First-principles data

monoclinic Al2GaInN4 in C2/m, no. 12 by SCAN+rVV10 => calculated largest Eg near the Fermi energy 2.607 eV, calculated occupied-unoccupied gap 2.607 eV